Compound, Symmetry, Case, Method, Remark, Effective mass of electrons [m₀]
Mg4MnTe4Se, I-4, -, r2SCAN+rVV10, -, 1.40
Cs2LiGeCl5, No. 36, -, r2SCAN+rVV10, -, 1.00
C18H14O2S2, No. 2, -, r2SCAN+rVV10, -, 1.50
NaGd3Ti2Sb2O14, No. 12, -, DFT-r2SCAN, -, 2.30
Ba(PF6)2, No. 115, -, r2SCAN+rVV10, -, 0.65
RaMn2P2, No. 139, -, DFT-r2SCAN, -, 0.42
chalcostibite CuSbS2, No. 62, at 1.5 GPa, DFT-HSE06, doubtful, 0.36
CaSc2ZrO6, No. 148, -, DFT-PBEsol, -, 1.54
Sr3As2, No. 164, -, DFT-HSE06, doubtful: it relaxed to a cell whose proportions differ from the given one's by over 8%, 0.17
XeF2, No. 139, -, r2SCAN+rVV10, -, 1.60
SrCa5Se6, No. 12, -, MS-B86bl, doubtful, 0.41
XeC2O4F2, No. 12, at 1 GPa, rVV10, -, 2.11